DFT results

Zr5RuCo4 (1 0 1) surface [P4/mmm], film 9.3 angstroms in thickness; DFT (r2SCAN); electron work function 3.91 eV
CdSn2O5 [Cmcm]; hybrid DFT (HSE06); calculated minimum direct energy gap 2.32 eV; mass density 6.38 g/cm3; energy above the lowest-energy combination of other phases 73 meV per atom
GdAg2CrO4 [P-3m1]; r2SCAN+U shifted to the HSE06 gap; ordinary index n_o at 589 nm (E ⊥ c) 2.41; refractive index along the c axis at 589 nm 2.25
ZrHfS3Te [P3m1], +1% (0001) biaxial strain; rVV10; lowest ω_opt(Γ) (< 0 if imaginary) 18.42 cm-1
Lu2CN [P4/mmm]; DFT (r2SCAN); shear elastic modulus 116 GPa; Young modulus 281 GPa
Sr2RhPd3As4 [P-4m2]; DFT (r2SCAN); Fermi-level density of states 0.59 per eV per atom
Zr5SiSb2 [I4/mcm]; DFT (r2SCAN); shear elastic modulus 64.5 GPa; Young modulus 165 GPa; Poisson ratio 0.28; mass density 7.20 g/cm3; B 122 GPa; universal elastic anisotropy index 0.31
SrCa2LaCu [P4/mmm]; DFT (r2SCAN); free-carrier plasma frequency 2.75 eV; Fermi velocity v_F (rms) 3.12 ×10⁵ m/s; ρ_0 × λ 21.5 ×10⁻¹⁶ Ω m²; lowest plasma frequency ω_p 2.49 eV; ħω_p (max) 3.20 eV; resistivity × MFP along the best axis 16.8 ×10⁻¹⁶ Ω m²
HfZr14Ti [Amm2]; DFT (r2SCAN); Hf 5d PDOS at E_F (states/eV/Hf atom) 0.89; Zr 4d PDOS at E_F (states/eV/Zr atom) 1.01; Ti 3d PDOS at E_F (states/eV/Ti atom) 1.02
MgPd2Zn [P4/mmm]; DFT (r2SCAN); colour parameter L* 81; color coordinate a* 2; color parameter b* 8; chroma (C*_ab) 9
La3Co2Zn2 (0 0 1) surface [C2/m], La-terminated, with Zn beneath; DFT (r2SCAN); mean in-plane tensile surface stress 0.3 N/m
ScNpTiO6 [P42nm]; hybrid DFT (HSE06); calculated E_g 3.03 eV
NbOI2 [C2]; r2SCAN+rVV10 and r2SCAN (remark: signs depend on the cell's orientation); e34 0.09 C m⁻²; e36 -0.02 C m⁻²
Zr3Ni4Sb4 [I-42m]; DFT (r2SCAN); energy above hull (E_hull) 0.0 meV per atom; cohesive energy of the solid 4.90 eV atom⁻¹; mass density 7.47 g/cm3; E_form (SOC) -0.729 eV atom⁻¹
Pd4Au [Immm]; DFT (PBEsol); lowest ω_opt(Γ) (< 0 if imaginary) 67.72 cm-1
CuZn2F8 [C2/m]; DFT (r2SCAN); elastic constant C44 27.0 GPa; elastic constant C55 13.8 GPa; elastic constant C66 28.9 GPa; elastic constant C15 -18.7 GPa; elastic constant C25 -0.1 GPa; elastic constant C35 -4.0 GPa
beta-Si3N4 [P63/m], Pd-for-Si substitution; r2SCAN with HSE06 band edges; number of singly occupied orbitals in the +1 charge state 1; number of singly occupied orbitals in the -1 charge state 1; number of singly occupied orbitals in the -3 charge state 1; number of singly occupied orbitals in the -4 charge state 0.00
zinc blende ZnTe, Ni-for-Zn substitution; hybrid DFT (HSE06); emission FWHM at 300 K for electron capture in charge state 0 0.22 eV
Ba2CuSi2O7 [P-421m]; DFT (r2SCAN); net magnetic moment μ 0.00 μB/atom
Au(001) on ZnO(11−20) (wurtzite structure); r2SCAN+rVV10 with HSE06 band edges; electron injection barrier 0.54 eV; vs measured: Au on ZnO: Schottky barrier for electrons 0.66 eV (chemically cleaned, air-exposed, I-V)
MgCd3Te4 [I-42m]; r2SCAN and r2SCAN+rVV10; electronic contribution to the dielectric constant 6.67; ε_ion 2.79; RI 2.58; n_max − n_min 0.003; sub-gap reflectivity R 0.195; electronic polarizability volume 42.8 Å³ per formula unit
LaNiO2 [P4/mmm], -2% biaxial strain in the (100) plane; DFT (PBEsol); cell volume per atom 12.3 Å^3/atom
alpha-Al2O3 [R-3c], Cl on O's site next to Si on Al's site; hybrid DFT (HSE06); total spin moment for q = +2 0 μB; total spin moment for q = 0 0 μB; total spin moment for q = -1 1 μB
Ba2NiUS5 [Cmc21]; r2SCAN+rVV10; average Bader volume per Ba atom 25.8 Å3; average Bader volume per Ni atom 13.0 Å3; average Bader volume per U atom 19.4 Å3; average Bader volume per S atom 29.0 Å3